Calculated properties

When the (001) surface of MgY4Te5 (space group I4/m) (9.1 Å film) is calculated with DFT (PBEsol), the density of states within about 0.2 eV of the Fermi energy is 0.597 states/eV per atom.